| Crystal | Symmetry | Functional | Remark | Result |
|---|---|---|---|---|
| Sr7AgPd8F48 | P-1 | DFT (r2SCAN) | the magnetic order is undecided | magnetic moment 1.00 μB per formula unit |
| ZnB4Sb3 | P1 | r2SCAN+rVV10 | - | total spin moment per formula unit 0.00 μB |
| Mg4HgIn | Pmmm | DFT (r2SCAN) | - | magnetic moment 0.00 μB per formula unit |
| YZr2Te3 | P-62m | r2SCAN+rVV10 | the magnetic order is undecided | magnetic moment per formula unit 0.00 μB |